Reported measurements

- F (solid): heat of fusion (measured) 0.0026 eV/atom